Computed values

DFT-r2SCAN run on YCu4Al8 intermetallic (No. 139) finished: density = 4.77 g/cm³, energy above competing phases = -7 meV/atom, cohesive energy = 4.07 eV/atom, states at Fermi level = 0.25 per eV per atom
r²SCAN+rVV10 run on tantalum palladium selenide (Ta2PdSe6) (No. 12), (40-1) slab, outermost layer Se, subsurface Se, Ta, Se and Pd finished: surface energy = 0.31 J/m2